First-principles data

Mn2Ni3Ir3 (No. 47) by DFT-r2SCAN => total magnetic moment 7.75 μB/formula unit
RbReN2S (No. 57) by DFT-r2SCAN => total magnetic moment 0.00 μB/formula unit
GeIBr (P3m1) by r2SCAN+rVV10 => total magnetic moment 0.00 μB/formula unit
CeAuGe (No. 194) by DFT-r2SCAN => total magnetic moment 1.04 μB/formula unit
K3Rh6Ge2Sb4 (I4/mmm) by r2SCAN+rVV10 => total magnetic moment 0.00 μB/formula unit
Hf2Te11 (C2/m) by r2SCAN+D4 => total magnetic moment 0.00 μB/formula unit
YbOsIrB2 (No. 15) by DFT-r2SCAN => total magnetic moment 0.39 μB/formula unit
CoPd (R-3m) by DFT-PBE => total magnetic moment 2.17 μB/formula unit
PbHgMnO4 (No. 74) by r2SCAN+U => total magnetic moment 0.00 μB/formula unit
AgMnF3 (No. 70) by r2SCAN+U (remark: the magnetic order is undecided) => total magnetic moment 5.0 μB/formula unit
CaHf3N4 (No. 194) by DFT-r2SCAN => total magnetic moment 0.00 μB/formula unit
Ti3Co5 (P4/mmm) by DFT-r2SCAN (remark: doubtful: two programs disagree under PBEsol; another spin order may be lower) => total magnetic moment 5.82 μB/formula unit
SrAg4In4 (P4/nbm) by DFT-r2SCAN => total magnetic moment 0.00 μB/formula unit
FeNb3Se6 (P6322) by DFT-r2SCAN => total magnetic moment 0.00 μB/formula unit
CsSn3Sb3 (Pnma) by DFT-HSE06 => total magnetic moment 0.00 μB/formula unit
LiAuF4 (Fddd) by r2SCAN+U => total magnetic moment 0.00 μB/formula unit
Rb2AuAlAs2 (No. 84) by DFT-r2SCAN => total magnetic moment 0.00 μB/formula unit
Li2CoO3 (No. 70) by r2SCAN+U => total magnetic moment 0.00 μB/formula unit
SnSiTe3 (No. 162) by r2SCAN+rVV10 => total magnetic moment 0.00 μB/formula unit
magnesium sulfide (No. 194) by r2SCAN+rVV10 => total magnetic moment 0.00 μB/formula unit
MnV2O7 (No. 65) by r2SCAN+U => total magnetic moment 0.00 μB/formula unit
Fe6Ga2Al (P-3m1) by DFT-r2SCAN => total magnetic moment 14.96 μB/formula unit
LiBe3F7 (No. 146) by DFT-PBE => total magnetic moment 0.00 μB/formula unit
Rh8CoNi (No. 10) by AM05 (remark: another spin order may be lower) => total magnetic moment 2.80 μB/formula unit